First-principles data

Li₃AgCr₂O₈ (space group P3̄), no spin by r²SCAN → calculated band gap 2.59 eV